DFT results

compound & space group & system & method & remark & calculated gap at face [eV] \\
\hline
Ru$_{2}$SrBa$_{3}$O$_{9}$ & C2/c, no. 15 & (010) facet, outermost layer 2 Ba (out of Ba$_{2}$Ru$_{2}$), subsurface 2 O, 2 O, 2 Ru (out of Ba$_{2}$Ru$_{2}$) and 4 O & DFT (r2SCAN) & - & 1.37 \\
trirutile Al$_{2}$TeO$_{6}$ & - & (100) facet, outermost layer 3 O, subsurface Al$_{2}$Te & DFT (r2SCAN) & - & 1.88 \\
wurtzite copper(I) iodide & P6$_{3}$mc, no. 186 & (11$\bar{2}$0) facet, outermost layer CuI, subsurface CuI & r²SCAN+rVV10 & - & 1.73 \\
hexagonal lanthanum oxide & - & (10$\bar{1}$0) facet, outermost layer half a layer of O, subsurface LaO & DFT (r2SCAN) & - & 3.56 \\
MnZrB$_{2}$O$_{6}$ & R$\bar{3}$, no. 148 & (10$\bar{1}$4) facet, outermost layer O, subsurface O and MnZrB$_{2}$O$_{2}$ & r²SCAN+U & - & 3.13 \\
manganese carbodiimide & R$\bar{3}$m, no. 166 & (01$\bar{1}$2) facet, outermost layer N, subsurface MnC & DFT (r2SCAN) & - & 1.72 \\
RhYO$_{3}$ & Pnma, no. 62 & (010) facet, outermost layer half a layer of Rh, subsurface O & DFT (r2SCAN) & - & 0.75 \\
CdTmCsTe$_{3}$ & Cmcm, no. 63 & (011) facet, outermost layer Cd, subsurface Te & r²SCAN+rVV10 & 4f levels left out & 1.84 \\
CuGeF6 & P-1 & (10-1) surface, ending in F over 2 F & DFT (r2SCAN) & - & 0.58 \\
ZrDy$_{2}$S$_{5}$ & Pnma, no. 62 & (100) facet, outermost layer half a layer of Zr$_{2}$S$_{2}$, subsurface 2 S & DFT (r2SCAN) & 4f levels left out & 1.39 \\
HgMg$_{2}$Se$_{3}$ & Cc, no. 9 & (010) facet, outermost layer MgHgSe$_{2}$, subsurface Mg$_{2}$Se$_{2}$ & r²SCAN+rVV10 & - & 1.73 \\
TaTlS$_{3}$ & Pnma, no. 62 & (101) facet, outermost layer S, subsurface Tl & DFT (r2SCAN) & - & 0.72 \\